Computed values

Compound & Space group & Theory & Volume [Å³/atom] \\
\hline
Ga5Ir2 & C2/c & HSE03 & 16.3 \\